{"compound": "MgHfPdIn", "space_group": "F-43m", "method": "DFT-r2SCAN", "lightness (L*)": 70, "colour parameter a*": 3, "CIELAB yellow-blue coordinate b*": 7, "CIELAB chroma C*": 7}
{"compound": "Zr4SiC3", "space_group": "P63/mmc", "method": "DFT-r2SCAN", "magnetic moment [μB/atom]": 0.0}
{"compound": "orthorhombic MgGeN2", "space_group": "Pna21", "system": "N 1s level, reference: TiN, in space group 225", "method": "DFT-r2SCAN", "BE relative to the VBM [eV]": 395.18, "core-level binding energy shift [eV]": -1.99, "initial-state BE shift [eV]": -3.14, "screening contribution to the core-level shift [eV]": 1.16}
{"compound": "ordered Ga0.5Al0.5N", "space_group": "P4/nmm", "system": "(001) biaxial strain, ε = -0.8%", "method": "revTPSS", "calculated bandgap energy [eV]": 2.1}
{"compound": "La5Ti4O15", "space_group": "P21/c", "method": "r²SCAN+U", "shear elastic modulus [GPa]": 66.7, "elastic modulus [GPa]": 176, "Poisson's ratio": 0.32, "D_calc [g/cc]": 6.32, "hydrostatic bulk modulus [GPa]": 159, "universal elastic anisotropy index": 0.29}
{"compound": "NaLa(CO3)2", "space_group": "Pmc21", "method": "DFT-r2SCAN", "band center of the strongest IR absorption [1/cm]": 1425, "integrated IR intensity (strongest peak) [km/mol]": 2702, "total infrared absorption intensity [km/mol]": 7607, "highest polar LO phonon frequency [1/cm]": 1560}
{"compound": "LaPd2PtSi", "space_group": "I4mm", "method": "DFT-r2SCAN", "interband contribution to ε_2 at 3 eV": 14, "interband contribution to ε_2 at 5 eV": 7.3}
{"compound": "Y3NiHfN5", "space_group": "Cm", "method": "DFT-r2SCAN", "D_calc [g/cc]": 7.53, "formation energy ΔE_cp relative to the most competing phases [meV atom⁻¹]": 1, "cohesion energy [eV per atom]": 6.35}
{"compound": "scheelite-type LuVO4", "system": "Va_V center", "method": "r²SCAN with HSE06 band edges", "remark": "further charges may be stable", "transition level ε(2+/+) measured down from the CBM [eV]": 2.63, "transition level ε(+/0) measured from the VBM [eV]": 2.14, "transition level ε(+/0) measured down from the CBM [eV]": 2.04, "transition level ε(0/-) measured from the VBM [eV]": 2.48, "transition level ε(0/-) measured down from the CBM [eV]": 1.69}
{"compound": "Rb2PtAs2", "space_group": "Cmcm", "method": "r²SCAN+rVV10", "C44 [GPa]": 15.1, "C55 [GPa]": 8.9, "C66 [GPa]": 15.6}
{"compound": "PdAu2Bi", "space_group": "F-43m", "method": "DFT-r2SCAN", "volume per atom [Å³/atom]": 19}
{"compound": "Rb2IrO2F4", "space_group": "C2/m", "method": "DFT-r2SCAN", "electron m* (∥ a) [m_e]": 21}